Simulation summary

Calculations on AlIn4N3P2 (Cm, #8) with HSE yield a unit cell volume of 352.7 Å³, a number of formula units Z of 2 and a volume per atom of 17.64 Å³.
With r²SCAN, we obtain for NiIrSi (F-43m) a unit cell volume (Z = 4) of 161.2 Å³.
With r2SCAN+rVV10, we obtain for Bi2Ba (Cmcm, #63) a unit cell volume of 440.6 Å³ and a number of atoms in the cell of 12.
With DFT-LDA, we obtain for lanthanum trifluoride (LaF3) (P63/m, #176) a volume of the conventional unit cell of 126.3 Å³, a number of formula units Z of 2 and a volume per atom of 15.79 Å³.
With rev-vdW-DF2, we obtain for fcc iridium (Fm-3m, #225) a unit cell volume (4 atoms) of 57.21 Å³.
With r²SCAN, we obtain for FeB3 (P-6m2, #187) a unit cell volume of 29.52 Å³ and a number of atoms in the cell of 4.
With r2SCAN+rVV10, we obtain for Sr2GeS4 (P21/m, #11) a unit-cell volume (Z = 2) of 347.6 Å³ and a volume per atom of 24.83 Å³.
Calculations on natisite-type lithium titanium silicate with GGA-PBE yield a cell volume V (18 atoms) of 189.3 Å³ and a volume per atom of 10.52 Å³.